First-principles data

r2SCAN+rVV10 gives P63/mmc MnSb(10-11) on I4/mmm Nd2O2Te(101) (remark: this method failed a lab check: work of separation) a work of separation of 1.73 J/m2.
r²SCAN gives Hf2AgN (Cmcm) a Re(ε) at 633 nm of -2.2 and an imaginary part of the dielectric function at 633 nm of 23.
GGA-PBEsol predicts that tetragonal Ca2ScO3Cl (P4/nmm) (in the Sr2ScO3Cl lattice) (remark: without LO-TO splitting) has a highest phonon wavenumber at q = 0 (without LO–TO splitting) of 687 1/cm.
r²SCAN predicts that trigonal SnSb2Te3 (P3m1) has a ΔE_f of -0.2 eV/atom.
HSE gives rhombohedral ordered In0.2Al0.8P0.8Sb0.2 (R3m) a theoretical smallest valence-to-conduction band gap at the same k-point of 1.452 eV.
PBEsol+SOC predicts that rhombohedral BaOsF6 (R-3m) has a largest atomic spin magnetic moment of 1.120 μB and a maximum absolute local orbital moment of 0.426 μB.
r²SCAN gives cubic Sc2CuZn (Fm-3m) a L* (CIELAB colour) of 69, a CIELAB a* of 5, a b* value of 0.00 and a CIELAB chroma C* of 5.
HSE predicts that triclinic Na2Co(SeO4)2·2H2O (P-1) has a theoretical minimum vertical gap between the valence and conduction bands of 4.53 eV.